Rb4Th3O8 (R-3m) | DFT (PBE) | mass density 6.16 g/cm^3 | cohesive energy (E_coh) 5.77 eV per atom
K2Cu2ClF5 (P4/mbm) | r2SCAN+rVV10 | mass density 3.79 g/cm^3 | E_hull (compound itself excluded from the hull) 42 meV/atom | cohesive energy (E_coh) 3.80 eV per atom
titanite-type CaAlTaO5 | r2SCAN meta-GGA | mass density 5.41 g/cm^3 | cohesive energy (E_coh) 6.80 eV per atom
RbKCo2O4 (I-4) | r2SCAN meta-GGA | mass density 4.16 g/cm^3 | cohesive energy (E_coh) 4.24 eV per atom
La2Bi (I4/mmm) | DFT (PBEsol) | mass density 8.246 g/cm^3 | avg. NN distance rNN 3.323 Å | lattice parameter along the a axis 4.625 Å | unit-cell edge length c 18.33 Å | average La-site bond length (first coordination sphere) 3.605 Å
PbTiO4 (P2/c) | r2SCAN+rVV10 | mass density 7.52 g/cm^3 | E_hull (compound itself excluded from the hull) 3 meV/atom | cohesive energy (E_coh) 5.44 eV per atom
LiMn5O8 (I-4m2) | r2SCAN meta-GGA | mass density 4.65 g/cm^3 | E_hull (compound itself excluded from the hull) 32 meV/atom | cohesive energy (E_coh) 4.97 eV per atom | density of states at the Fermi level 0.32 per eV per atom
cubic strontium hafnium oxide (Pm-3m) | r2SCAN meta-GGA | mass density 7.47 g/cm^3 | E_hull (compound itself excluded from the hull) 39 meV/atom | cohesive energy (E_coh) 6.95 eV per atom; vs experiment: SrHfO3 (perovskite): density = 7.74 g/cm³ (from unit-cell volume)
RbCaU2S4 (R-3m) | DFT (PBE) | mass density 6.16 g/cm^3 | E_hull (compound itself excluded from the hull) 84 meV/atom | cohesive energy (E_coh) 4.93 eV per atom | density of states at the Fermi level 1.25 per eV per atom
Hf2Zr2C3Cl2 (P-3m1) | r2SCAN+rVV10 | mass density 7.66 g/cm^3 | E_hull (compound itself excluded from the hull) 22 meV/atom | cohesive energy (E_coh) 7.15 eV per atom | density of states at the Fermi level 0.16 per eV per atom
W3Nb2 (I4/mmm) | DFT (PBEsol) | mass density 15.02 g/cm^3 | avg. NN distance rNN 2.753 Å | lattice parameter along the a axis 3.185 Å | unit-cell edge length c 16.07 Å | average Nb-site bond length (8 nearest neighbors) 2.790 Å
Sb2TeSe2 (R-3m) | r2SCAN+D4 | mass density 6.00 g/cm^3 | E_hull (compound itself excluded from the hull) 16 meV/atom | density of states at the Fermi level 0.01 per eV per atom